lithium calcium silver bromide (LiCa2AgBr6) (No. 146) by DFT (PBEsol) -> volume of the conventional unit cell (hexagonal axes, Z = 3) 832.1 Å³